When a hafnium-on-tantalum substitution in rhombohedral Li2TaBiO6 (R3) (1 in every 7 substituted) is calculated with HLE17, the net spin moment of the cell is 1 μB and the largest spin moment on one atom is 0.367 μB.

When a cobalt-on-chromium substitution in trigonal Hf2CrN3 (P-3m1) (1 in every 8 substituted) is calculated with HISS, the net spin moment of the cell is 18.33 μB and the largest spin moment on one atom is 2.468 μB.

When Ag substituting for Te (6-fold site) in Te4O9 (R-3) (1 in 8) is calculated with MS2 (remark: doubtful: the moment doesn't fit the electron count, so bands are partly filled on this k-mesh), the net spin moment of the cell is 0.556 μB and the largest spin moment on one atom is 0.041 μB.

We ran r2SCAN-L on a lead-on-vanadium substitution in tetragonal VN (vanadium nitride) (I41md) (1 in every 18 substituted) and found that its net spin moment of the cell is 0.903 μB and its largest spin moment on one atom is 0.378 μB.

When a nickel-on-vanadium substitution in B-vanadium pentoxide (C2/c) (1 in every 8 substituted) is calculated with r2SCAN+rVV10, the net spin moment of the cell is 1 μB and the largest spin moment on one atom is 0.798 μB.

We ran PBEsol on a tungsten-on-zirconium substitution in zircon-type ZrSiO4 (1 in every 8 substituted) and found that its net spin moment of the cell is 2 μB and its largest spin moment on one atom is 1.098 μB.

We ran r2SCAN on a gallium-on-cobalt substitution in rhombohedral CoPtF6 (R-3) (1 in every 4 substituted) and found that its net spin moment of the cell is 8 μB and its largest spin moment on one atom is 2.710 μB.

We ran r2SCAN on a germanium-on-antimony substitution in orthorhombic Cs2LiSb (Cmcm) (1 in every 8 substituted) and found that its net spin moment of the cell is 1 μB and its largest spin moment on one atom is 0.290 μB.